Computed values

At the HSE06+D3(BJ) level, HfTeH$_{2}$ (R-3m) shows a unit cell volume (hexagonal axes, 24 atoms) of 326.4 Å³ and a volume per atom of 13.60 Å³.